Computed values

AsI₃ in R-3, #148 / optB86b-vdW (remark: it relaxed far from the starting structure) / calculated bandgap 1.95 eV [measured: band gap = 2.08 eV (293 K, indirect, optical absorption)]
ordered SnSe₁.₅S₀.₅ in Pm, #6 / DFT-HSE06 / calculated bandgap 1.36 eV
Al₂Cu₃Zn in Imma, #74 / SCAN+rVV10 / calculated bandgap 0.00 eV
Ca₃Ga₂N₄ in I4₁/acd, #142 / DFT-r2SCAN / calculated bandgap 2.18 eV